{"compound": "TiAg", "space_group": "Imma", "method": "DFT (PBEsol)", "total magnetic moment per atom [μ_B/atom]": 0.2}